Calculated properties

r²SCAN run on orthorhombic LaRhSi₂ (Cmcm) finished: unit cell volume (Z = 4) = 309.0 Å³
PET-OMAD-S (machine-learned potential) run on tetragonal W₃TiSi₈ (P4/mmm) finished: unit cell volume (12 atoms) = 161.8 Å³
PET-MAD-S 1.6 (machine-learned potential) run on FeSi-type RuSi finished: unit cell volume (8 atoms) = 104.9 Å³
PBEsol run on B33 ZrNi finished: unit cell volume (8 atoms) = 129.1 Å³, volume per atom = 16.14 Å³
B3LYP run on 1T-PtS₂ (remark: it relaxed far from the starting structure) finished: unit cell volume (3 atoms) = 104.3 Å³
PBEsol run on tetragonal RhPt₂Cu₄Ni (I4/mmm) finished: unit cell volume = 200.8 Å³, number of atoms in the cell = 16
PBEsol run on Ba2CaB2S6 (C2/m) finished: unit cell volume (Z = 2) = 510.1 Å³, volume per atom = 23.19 Å³
r²SCAN run on GdCoSi3 (I4mm) finished: unit cell volume (10 atoms) = 156.2 Å³
r²SCAN run on orthorhombic Y₁₅MoPt₁₆P₁₆ (Fmm2) finished: unit cell volume (Z = 4) = 3604 Å³
PBEsol run on tetragonal AlNbO₄ (P4̄m2) finished: unit cell volume = 58.51 Å³, number of atoms in the cell = 6
HISS run on orthorhombic BaMgAg₂Au (Imm2) finished: unit cell volume = 256.7 Å³, number of formula units Z = 2
r²SCANh run on triclinic PbZn₁₂Si₅O₂₄ (P1) finished: unit cell volume = 534.2 Å³, number of atoms in the cell = 42
HSE06 run on Y6Rh2Al5ZnGe4 (Amm2) finished: unit cell volume = 705.5 Å³, number of atoms in the cell = 36
r²SCAN run on In3AlP2N2 (Imm2) finished: unit cell volume = 611.6 Å³, number of formula units Z = 4
PET-OMat-S+D3(BJ) (machine-learned potential) run on zinc-blende ZnTe finished: unit cell volume (8 atoms) = 225.7 Å³, volume per atom = 28.21 Å³
SevenNet-l3i5 (machine-learned potential) run on hexagonal Y₃CF₅ (P6̄2m) finished: unit cell volume (Z = 1) = 129.6 Å³, volume per atom = 14.40 Å³
PBEsol run on Hf₂InC MAX phase finished: unit cell volume = 137.6 Å³, number of formula units Z = 2
HISS run on monoclinic NiAl₂ (P2₁/m) finished: unit cell volume = 79.27 Å³, number of atoms in the cell = 6
PBEsol run on tetragonal CSi₉ (I4̄) finished: unit cell volume (20 atoms) = 352.6 Å³
PBEsol run on orthorhombic Cd₃ZnO₄ (Pmmm) finished: unit cell volume = 97.19 Å³, number of formula units Z = 1
r²SCAN run on tetragonal Fe₂Ir₃ (I4/mmm) finished: unit cell volume = 134.4 Å³, number of formula units Z = 2
r²SCAN run on NiCu5Ge2 (Pbam) finished: unit cell volume (Z = 2) = 193.8 Å³
r²SCAN run on SrCoN (P42/mmc) finished: unit cell volume = 101.3 Å³, number of formula units Z = 2
r²SCAN+rVV10 run on triclinic PbBiPO₅ (P1̄) finished: unit cell volume = 236.3 Å³, number of formula units Z = 2
PBE run on hexagonal diamond Sn (P63/mmc) finished: unit cell volume (4 atoms) = 149.2 Å³
MACE-MPA-0 (machine-learned potential) run on WP (P-6m2) finished: unit cell volume = 28.77 Å³, number of atoms in the cell = 2
HSE06 run on monoclinic Nb₆V₄CrFe (C2/m) finished: unit cell volume (24 atoms) = 361.9 Å³, volume per atom = 15.08 Å³
PBEsol run on orthorhombic Pb₂SnS₂Se (Imm2) finished: unit cell volume = 310.2 Å³, number of atoms in the cell = 12, volume per atom = 25.85 Å³
r²SCAN run on monoclinic Ca₂Pt₂InSn₃ (Cm) finished: unit cell volume = 364.3 Å³, number of atoms in the cell = 16
r²SCAN+D3(BJ) run on hexagonal ZrSSe (P6₃mc) finished: unit cell volume = 146.4 Å³, number of atoms in the cell = 6, volume per atom = 24.40 Å³
HSE06 run on Pd4InSn2Sb (I4/mmm) finished: unit cell volume = 329.9 Å³, number of atoms in the cell = 16
r²SCAN+rVV10 run on Tl2HgSnTe4 (I-42m) finished: unit cell volume (16 atoms) = 520.8 Å³, volume per atom = 32.55 Å³